First-principles data

LiNbO3-type FeScO3 (R3c) by r2SCAN+U and HSE06 => largest shear thickness coupling k2 1.4 %, largest clamped film e31f 0.24 C/m², largest harvesting figure 0.3 GPa
YSiBO5 (#144) by r2SCAN => largest shear thickness coupling k2 0.8 %, largest clamped film e31f 0.48 C/m², largest harvesting figure 2.3 GPa